Computed values

According to HSE06 with spin–orbit coupling, HgZnS2 in No. 31 has a undoped Seebeck coefficient (900 K) of -541 μV/K.

According to r²SCAN with spin–orbit coupling, In4SiS4 in No. 9 (remark: The undoped crystal's own electrons and holes change the coefficient by 10 μV/K or more up to 10¹⁸ per cm³ at 900 K, and the second set's often at heavier doping and lower temperature too. Those values hang on the gap, and on giving electrons and holes the same relaxation time. r2SCAN usually makes a gap too narrow. HSE06 gives these bands a gap of 1.18 eV) has a undoped Seebeck coefficient (best conducting, 600 K) of 391 μV/K, a undoped Seebeck coefficient (best conducting, 900 K) of 280 μV/K, a undoped Seebeck coefficient (second, 600 K) of -292 μV/K, a undoped Seebeck coefficient (second, 900 K) of -227 μV/K, a undoped Seebeck coefficient (third, 600 K) of -157 μV/K and a undoped Seebeck coefficient (third, 900 K) of -129 μV/K.